Simulation summary

| compound | space group | functional | result |
|---|---|---|---|
| CoLa6PtRh2 | R3 | r²SCAN | unscreened Drude ħω_p 2.32 eV; lowest plasmon energy 10.45 eV; plasmonic FOM (−Re ε/Im ε) at 633 nm 0.02; percentage of solar radiation absorbed by an opaque slab 44 %; luminous transmittance of a 10 nm thick film 25 %; spectral width of the indefinite-permittivity range 0.00 eV |
| Ag2TaSe4 | P-42m | r²SCAN+rVV10 | unscreened Drude ħω_p 2.07 eV; percentage of solar radiation absorbed by an opaque slab 77 %; luminous transmittance of a 10 nm thick film 85 %; spectral width of the indefinite-permittivity range 0.00 eV; interband ε2 averaged over 800–2500 nm 2.2 |
| Hf3Pt3Zr2 | P63/mcm | r²SCAN | unscreened Drude ħω_p 2.58 eV; smallest principal value of unscreened ħω_p 1.61 eV; lowest plasmon energy 14.78 eV; percentage of solar radiation absorbed by an opaque slab 45 %; luminous transmittance of a 10 nm thick film 23 %; spectral width of the indefinite-permittivity range 0.00 eV |
| ScTiCo | P4/nmm | r²SCAN | unscreened Drude ħω_p 3.28 eV; smallest principal value of unscreened ħω_p 3.06 eV; lowest plasmon energy 14.07 eV; percentage of solar radiation absorbed by an opaque slab 47 %; luminous transmittance of a 10 nm thick film 29 %; spectral width of the indefinite-permittivity range 0.00 eV |
| Cu3MgNi4O12 | Im-3 | r²SCAN+U | unscreened Drude ħω_p 2.63 eV; percentage of solar radiation absorbed by an opaque slab 59 %; luminous transmittance of a 10 nm thick film 53 %; interband ε2 averaged over 800–2500 nm 16 |
| TaVB4 | Immm | r²SCAN | unscreened Drude ħω_p 4.84 eV; plasmonic FOM (−Re ε/Im ε) at 633 nm 0.81; percentage of solar radiation absorbed by an opaque slab 32 %; luminous transmittance of a 10 nm thick film 27 %; interband ε2 averaged over 800–2500 nm 67 |
| Ag2RhY3 | Cmmm | r²SCAN | unscreened Drude ħω_p 4.57 eV; smallest principal value of unscreened ħω_p 4.27 eV; lowest plasmon energy 11.56 eV; plasmonic FOM (−Re ε/Im ε) at 633 nm 0.53; percentage of solar radiation absorbed by an opaque slab 40 %; luminous transmittance of a 10 nm thick film 49 % |
| InIr5Mg2Si2 | P4/mbm | r²SCAN | unscreened Drude ħω_p 4.42 eV; smallest principal value of unscreened ħω_p 2.72 eV; lowest plasmon energy 19.64 eV; plasmonic FOM (−Re ε/Im ε) at 633 nm 0.25; percentage of solar radiation absorbed by an opaque slab 40 % |
| PdZr3 | Cmcm | r²SCAN | unscreened Drude ħω_p 2.60 eV; smallest principal value of unscreened ħω_p 2.22 eV; lowest plasmon energy 14.40 eV; plasmonic FOM (−Re ε/Im ε) at 633 nm 0.22; percentage of solar radiation absorbed by an opaque slab 37 %; luminous transmittance of a 10 nm thick film 18 % |
| Ag3In | P63/mmc | r²SCAN | unscreened Drude ħω_p 7.97 eV; smallest principal value of unscreened ħω_p 7.71 eV; plasmonic FOM (−Re ε/Im ε) at 633 nm 1.2; percentage of solar radiation absorbed by an opaque slab 18 %; luminous transmittance of a 10 nm thick film 34 %; spectral width of the indefinite-permittivity range 0.00 eV |
| BiMgRu | I4/mmm | r²SCAN | unscreened Drude ħω_p 2.68 eV; smallest principal value of unscreened ħω_p 2.22 eV; lowest plasmon energy 17.41 eV; percentage of solar radiation absorbed by an opaque slab 55 %; luminous transmittance of a 10 nm thick film 26 %; spectral width of the indefinite-permittivity range 0.00 eV |
| CaIr2SiZn | P4/nmm | r²SCAN | unscreened Drude ħω_p 3.35 eV; lowest plasmon energy 17.40 eV; plasmonic FOM (−Re ε/Im ε) at 633 nm 0.01; percentage of solar radiation absorbed by an opaque slab 43 %; luminous transmittance of a 10 nm thick film 22 %; spectral width of the indefinite-permittivity range 0.00 eV |
| Hf2IrNb | P4/mmm | r²SCAN | unscreened Drude ħω_p 4.84 eV; smallest principal value of unscreened ħω_p 3.33 eV; lowest plasmon energy 19.38 eV; plasmonic FOM (−Re ε/Im ε) at 633 nm 0.36; percentage of solar radiation absorbed by an opaque slab 37 %; luminous transmittance of a 10 nm thick film 29 % |
| Au4BiLa2Zn | P-3m1 | r²SCAN | unscreened Drude ħω_p 3.40 eV; smallest principal value of unscreened ħω_p 2.40 eV; lowest plasmon energy 11.99 eV; percentage of solar radiation absorbed by an opaque slab 43 %; luminous transmittance of a 10 nm thick film 26 %; spectral width of the indefinite-permittivity range 0.00 eV |
| FeMgSc2 | P4/mmm | r²SCAN | unscreened Drude ħω_p 3.88 eV; smallest principal value of unscreened ħω_p 3.21 eV; lowest plasmon energy 12.64 eV; plasmonic FOM (−Re ε/Im ε) at 633 nm 0.03; percentage of solar radiation absorbed by an opaque slab 42 %; luminous transmittance of a 10 nm thick film 25 % |
| Ca2GaPd4Si3 | P-4m2 | r²SCAN | unscreened Drude ħω_p 5.23 eV; smallest principal value of unscreened ħω_p 4.43 eV; lowest plasmon energy 14.63 eV; plasmonic FOM (−Re ε/Im ε) at 633 nm 0.78; percentage of solar radiation absorbed by an opaque slab 29 %; luminous transmittance of a 10 nm thick film 36 % |